Simulation summary

Crystal & Symmetry & Theory & Unit cell volume [Å³] & Number of atoms in the cell \\
\hline
Hf3Si3N8 & No. 44 & DFT-PBE & 328.7 & 28 \\